Simulation summary

| compound | symmetry | system | functional | remark | result |
|---|---|---|---|---|---|
| AuO | P4_2/mmc, No. 131 | - | DFT-PBEsol | without LO-TO splitting | top zone-centre optical mode 433 1/cm |
| gammas-Li2FeSiO4 | - | - | r2SCAN+U | - | Si–O nearest-neighbor distance 1.64 Å; Li–O nearest-neighbor distance 1.91 Å; Fe–O nearest-neighbor distance 1.98 Å |
| NaMoRe2O6 | P6_3/mcm, No. 193 | - | DFT-r2SCAN | - | formation enthalpy -1.54 eV per atom |
| NbRh2Zn | Pmmn, No. 59 | - | DFT-r2SCAN | - | stiffness matrix element C44 56.5 GPa; stiffness matrix element C55 -0.9 GPa; stiffness matrix element C66 66.3 GPa |
| TaRu2RhAl2 | P4mm | neutral Rh-on-Al antisite (next to 5 Al, 4 Rh, 4 Ru and 1 Ta), 48-atom cell, from the pure elements | PET-OMat-S (machine-learned potential) | - | formation enthalpy 1.94 eV |
| HfPt4S2Se8 | Cm | sheet, 1 layer | r2SCAN+D3(BJ) | - | cleaving energy 0.36 J/m2 |
| Sr2MgPtO6 | R-3, No. 148 | at 300 K | DFT-r2SCAN | - | phonon frequency below which 50% of the heat is carried 84 1/cm; phonon frequency below which 90% of the heat is carried 365 1/cm |
| BaGeB2S6 | P1, No. 1 | - | DFT-r2SCAN | signs depend on the cell's orientation | ionic part of the EO coefficient r22 -0.27 pm/V; ionic part of the EO coefficient r31 0.40 pm/V; ionic part of the EO coefficient r53 0.23 pm/V; ionic part of the EO coefficient r11 -0.37 pm/V; ionic part of the EO coefficient r12 0.32 pm/V; ionic part of the EO coefficient r61 0.25 pm/V |